First-principles data

La₈Ge₅P in #82 by r²SCAN → Drude plasma frequency 1.36 eV, vF,rms 1.51 ×10⁵ m/s, product of electrical resistivity ρ and carrier mean free path λ 46.6 ×10⁻¹⁶ Ω m², lowest plasma frequency ωp 1.14 eV, maximum plasma frequency 1.45 eV, resistivity × MFP along the best axis 40.9 ×10⁻¹⁶ Ω m²
Ca₄Pt₄Ge₃ in #15 by r²SCAN → n(Pt 5d) per atom summed over filled states 9.2, barycentre of the filled part of the Pt 5d band referenced to the Fermi energy -3.62 eV, n(Ge 4s) per atom summed over filled states 1.6, barycentre of the filled part of the Ge 4s band referenced to the Fermi energy -9.20 eV, n(Ge 4p) per atom summed over filled states 3.4, barycentre of the filled part of the Ge 4p band referenced to the Fermi energy -3.35 eV
Cs₂NiF₆ in #225 by HSE06 → theoretical E_gap 4.61 eV
TlPbMnBr₅ in #15 by r²SCAN+U+rVV10 → VB1–VB2 splitting in the spin channel of the VBM 0.08 eV
CsRb2InBi2 in Ibam by r²SCAN+rVV10 → EFG tensor eigenvalue Vzz for Bi -57.7 ×10²¹ V/m², η of the EFG at Bi 0.24, magnitude of the Bi quadrupole coupling constant 589 MHz, position of the highest-frequency peak in the bismuth NQR spectrum 97.7 MHz
La₂RuIr₃ in #194 by r²SCAN → n(La 5d) per atom summed over filled states 2.3, barycentre of the filled part of the La 5d band referenced to the Fermi energy -2.83 eV, n(La 4f) per atom summed over filled states 0.3, barycentre of the filled part of the La 4f band referenced to the Fermi energy -1.85 eV, n(Ru 4d) per atom summed over filled states 7.2, barycentre of the filled part of the Ru 4d band referenced to the Fermi energy -2.18 eV
Sr₂Au₇Ga₂ in #12 by r²SCAN → ε′(633 nm) -11, ε2 at 633 nm 10
Zn₂As₂O₇ in #12 by HSE06 → theoretical E_gap 4.17 eV
amorphous C90Si10 at 3.299 g/cm³ by r²SCAN+rVV10 (remark: a learned potential made the glass; the glass is under strong stress) → phonon heat capacity Cv(500 K) in the harmonic approximation 1.13 J g⁻¹ K⁻¹, phonon heat capacity Cv(600 K) in the harmonic approximation 1.29 J g⁻¹ K⁻¹
Ti₈Sn₄ON₃ in #164 by r²SCAN → N(EF) including spin-orbit coupling 0.77 per eV per atom
CaIrIn₂Al₂ in #51 by r²SCAN → n(Ir 5d) per atom summed over filled states 8.2, barycentre of the filled part of the Ir 5d band referenced to the Fermi energy -3.18 eV, n(In 5s) per atom summed over filled states 1.1, barycentre of the filled part of the In 5s band referenced to the Fermi energy -5.76 eV, n(In 5p) per atom summed over filled states 2.4, barycentre of the filled part of the In 5p band referenced to the Fermi energy -2.78 eV
Cd₂SnBr₆ in #12, 2D sheet, 2 ML by HISS+SOC → surface EA 3.44 eV